[DFT-PBEsol] MnCoNi3 (Cm): cell volume V = 103.4 Å³, number of formula units Z = 2
[DFT-r2SCAN] Ba3SnRuO7 (I4mm): unit-cell volume = 357.8 Å³, number of formula units Z = 2
[MACE-MPA-0 (machine-learned potential)] HgTi3 (Pm-3m): conventional cell volume = 69.81 Å³, number of formula units Z = 1, volume per atom = 17.45 Å³
[DFT-HSE06] Li2Cu2TiS4 (I-42m): cell volume = 345.5 Å³, number of formula units Z = 2
[r²SCAN+D3(BJ)] 8H-silicon carbide (P63mc): unit cell volume = 163.7 Å³, number of formula units Z = 8
[PET-MAD-S 1.6 (machine-learned potential)] cubic Laves phase HfW2: unit cell volume = 439.3 Å³, number of atoms in the cell = 24, volume per atom = 18.31 Å³
[PET-MAD-S 1.6+D3(BJ) (machine-learned potential)] P2Se (P21/m): cell volume V = 125.2 Å³, number of formula units Z = 2
[DFT (LDA)] bcc Fe (Im-3m): unit cell volume (2 atoms) = 21.23 Å³
[DFT-PBEsol] scandium(III) oxide (Sc2O3) (Pbcn): cell volume = 222.7 Å³, number of formula units Z = 4
[r²SCAN+D3(BJ)] vanadium diselenide (VSe2) (P-3m1) (remark: not the ground state; doubtful): volume of the unit cell (Z = 1) = 59.21 Å³, volume per atom = 19.74 Å³
[DFT (LDA)] Ir3Si (P4/mmm): volume of the unit cell = 53.16 Å³, number of formula units Z = 1
[rVV10] α-tetrathiafulvalene (C6H4S4) (P21/c): conventional cell volume (28 atoms) = 380.4 Å³
[SevenNet-l3i5 (machine-learned potential)] ordered SnS0.25Se0.75 (Imma): unit cell volume (32 atoms) = 866.2 Å³, volume per atom = 27.07 Å³
[vdW-DF2] Sr2ZnSn2OS6 (P-421m): cell volume V (Z = 2) = 644.4 Å³, volume per atom = 26.85 Å³
[r²SCAN+rVV10] Li4MgBr6 (Cc): cell volume = 1150 Å³, number of atoms in the cell = 44
[DFT-HSE06] AgAl3AsPTe2 (I212121): cell volume (32 atoms) = 829.0 Å³
[rigid-ion Morse (force field)] Sr2ZrTiO6 (P4/mmm): volume of the unit cell = 132.1 Å³, number of atoms in the cell = 10, volume per atom = 13.21 Å³
[DFT-PBEsol] NbBC (P-6m2): cell volume = 108.7 Å³, number of atoms in the cell = 12, volume per atom = 9.061 Å³
[DFT-PBEsol] ordered CdSe0.75Te0.25 (Pmm2) (remark: doubtful): volume of the unit cell (8 atoms) = 237.1 Å³
[DFT (LDA)] Janus SnSSe (P3m1): cell volume V = 69.79 Å³, number of atoms in the cell = 3
[DFT-PBE] zirconium monocarbide (ZrC) (P63mc): unit-cell volume = 122.7 Å³, number of atoms in the cell = 8
[r²SCAN-L] Mg4IrPdGe2 (P-6m2): unit cell volume = 140.3 Å³, number of atoms in the cell = 8
[DFT-r2SCAN] TmRh4B4 (P42/nmc): conventional cell volume (18 atoms) = 206.6 Å³
[DFT-r2SCAN] alpha-strontium aluminate: volume of the unit cell (Z = 4) = 383.3 Å³